Computed values

r2SCAN+U gives AgMn2PaO6 (space group R3) a J_s of 0.76 T.

r²SCAN predicts that Sr4InGe (space group C2/c) has a J_s of 0.006 T and a spin polarization at the Fermi level of -70 %.

r2SCAN+U gives Na2LaCeTi4O12 (space group C2) a J_s of 0.051 T.

r2SCAN+U gives Rb2NaPu3O12 (space group R-3m) a J_s of 0.037 T.

r2SCAN+U predicts that TlCuFeF6 (space group C2) has a J_s of 0.31 T.

r²SCAN gives YNi5P2 (space group Immm) a J_s of 0.092 T and a spin polarization at the Fermi level of -23 %.

r²SCAN gives CeYP2 (space group R-3m) a J_s of 0.10 T and a spin polarization at the Fermi level of 84 %.

r²SCAN predicts that NaRuP2O7 (space group C2) has a J_s of 0.095 T.